r2SCAN+rVV10 run on C29H33BNO2P (space group P1) finished: unit-cell volume = 619.1 Å³, number of atoms in the cell = 67
LDA run on Mg5S4Se (space group I4/mmm) finished: unit-cell volume = 348.5 Å³, number of formula units Z = 2
r2SCAN run on HfNbAlC (space group P-3m1) finished: unit-cell volume (8 atoms) = 123.8 Å³
r2SCAN run on ZrOs2 (space group P63/mmc) finished: unit-cell volume = 200.9 Å³, number of atoms in the cell = 12, volume per atom = 16.74 Å³
r2SCAN+rVV10 run on Rb2CaCl4 (space group I4/mmm) finished: unit-cell volume (Z = 2) = 456.7 Å³
vdW-DF run on aluminum monoxycarbide (space group R-3m) finished: unit-cell volume (hexagonal axes) = 250.4 Å³, number of atoms in the cell = 24
r2SCAN run on MgGa5 (space group R32) finished: unit-cell volume (hexagonal axes, Z = 3) = 325.9 Å³
PET-OMat-S (machine-learned potential) run on ordered In0.5Ga0.5Sb (space group Pmn21) finished: unit-cell volume = 265.1 Å³, number of atoms in the cell = 8
PBEsol run on Sr3Ca3GeS8 (space group R-3m) finished: unit-cell volume (hexagonal axes, Z = 3) = 1131 Å³
PET-MAD-S 1.6+D3(BJ) (machine-learned potential) run on HfZrO4 (space group P21) finished: unit-cell volume (12 atoms) = 134.1 Å³
PBEsol run on WPtGe2 (space group Fm-3m) finished: unit-cell volume (16 atoms) = 238.4 Å³, volume per atom = 14.90 Å³
revPBE run on ZrWC2 (space group P-6m2) finished: unit-cell volume (4 atoms) = 47.66 Å³
PET-MAD-S 1.6+D3(BJ) (machine-learned potential) run on GaAl3SbPAs2 (space group Amm2) finished: unit-cell volume = 374.6 Å³, number of atoms in the cell = 16, volume per atom = 23.41 Å³
HSE06 run on CaRh2GaGe (space group I4mm) finished: unit-cell volume = 180.1 Å³, number of formula units Z = 2
MACE-MPA-0 (machine-learned potential) run on ZrFeBC (space group P4/nmm) (remark: not the ground state) finished: unit-cell volume = 87.27 Å³, number of formula units Z = 2, volume per atom = 10.91 Å³
PBE run on KAgCd4As2 (space group R-3m) finished: unit-cell volume (hexagonal axes) = 655.0 Å³, number of atoms in the cell = 24
HSE06 run on PtAgGa6 (space group P-6m2) finished: unit-cell volume (Z = 1) = 141.0 Å³
r2SCAN run on InCu3O2 (space group Cmce) finished: unit-cell volume (Z = 4) = 380.4 Å³
LDA run on PdBeSi (space group P4/nmm) finished: unit-cell volume (Z = 2) = 73.50 Å³
r2SCAN run on Rb3Ca2Cl2F5 (space group I4/mmm) finished: unit-cell volume (Z = 2) = 516.5 Å³
r2SCAN+rVV10 run on Rb6Si2OS6 (space group P21/c) finished: unit-cell volume (30 atoms) = 852.6 Å³
r2SCAN run on La2MoO6 (space group P-62m) finished: unit-cell volume = 106.1 Å³, number of atoms in the cell = 9
PBEsol run on lithium bismuthate (space group R3) finished: unit-cell volume (hexagonal axes) = 753.6 Å³, number of formula units Z = 12
PBE run on germanium (space group P43212) finished: unit-cell volume = 258.6 Å³, number of atoms in the cell = 12